First-principles data

ScTi (Pbcm) | r²SCAN | ⟨V_Bader⟩(Sc): 17.0 Å³ | ⟨V_Bader⟩(Ti): 26.0 Å³
SrSb3 (C2/m) | r²SCAN+rVV10 | ⟨V_Bader⟩(Sr): 20.9 Å³ | ⟨V_Bader⟩(Sb): 35.9 Å³
kesterite Cu2ZnGeTe4 | r²SCAN+rVV10 | ⟨V_Bader⟩(Cu): 16.8 Å³ | ⟨V_Bader⟩(Zn): 16.8 Å³ | ⟨V_Bader⟩(Ge): 21.1 Å³ | ⟨V_Bader⟩(Te): 35.6 Å³
LaFe12B6 (R-3m) | r²SCAN | ⟨V_Bader⟩(La): 19.5 Å³ | ⟨V_Bader⟩(Fe): 10.7 Å³ | ⟨V_Bader⟩(B): 9.3 Å³